First-principles data

r2SCAN+rVV10 run on tetragonal Zr3GeO8(001) on top of SiO2(001) (P4_12_12) finished: minimum distance across the interface d_min = 1.65 Å
DFT (r2SCAN) run on Ni3FeSe4 (P-3m1) finished: average volume per atom = 16 Å³/atom
r2SCAN+rVV10 run on orthorhombic CsLaMgSe3 (Cmcm) finished: absolute value of eQV_zz/h at the lanthanum nucleus = 37.4 MHz, La NQR frequency ν_NQR (highest line) = 7.87 MHz, zz component of the Mg electric-field-gradient tensor in its principal axis system = -1.41 ×10²¹ V/m², EFG asymmetry (Mg) = 0.24, absolute value of eQV_zz/h at the magnesium nucleus = 6.79 MHz, Mg NQR frequency ν_NQR (highest line) = 2.01 MHz
r2SCAN shifted to the HSE06 gap run on monoclinic RbCuH2F8 (C2/m) finished: static refractive index n(0) = 1.75, optical permittivity ε_opt = 3.08, refractive index at a wavelength of 589 nm = 1.92, long-wavelength birefringence = 0.039, birefringence (λ = 589 nm) = 0.087, direct absorption onset at α = 1 μm⁻¹ = 2.84 eV
r2SCAN shifted to the HSE06 gap + SOC run on Li2HfI6 (R-3) finished: index of refraction at 589 nm for light polarized perpendicular to the c-axis = 2.38, n (E ∥ c, λ = 589 nm) = 2.36
DFT (r2SCAN) run on monoclinic SmMoO4Cl (C2/m), at 300 kelvin finished: lattice thermal conductivity along the a axis = 1.9 W/m·K, κph ∥ b = 1.8 W/m·K, LTC along the c-axis = 2.0 W/m·K
PET-MAD-S 1.6 (machine-learned potential) run on orthorhombic Hf3Co6B3Si2Ge (Fmm2), (001)-plane biaxial strain: -0.75% finished: average volume per atom = 12 Å³/atom
r2SCAN+U run on monoclinic BaTiF5 (C2/c) finished: phonon free energy at 50 K = 43 meV/atom, phonon free energy at 100 K = 40 meV/atom, phonon free energy at 200 K = 23 meV/atom, phonon free energy at 298 K = -4 meV/atom, phonon free energy at 600 K = -125 meV/atom, phonon free energy at 1000 K = -344 meV/atom